First-principles data

Task: estimate the r2SCAN meta-GGA result for SrRh2GeP (I4mm).
Answer: C11 189 GPa, C12 78.4 GPa, C13 54.0 GPa, C33 64.4 GPa, C44 33.2 GPa and C66 97.0 GPa

Task: estimate the r2SCAN meta-GGA result for Mo on AlN(000-1).
Answer: interfacial energy 2.92 J/m²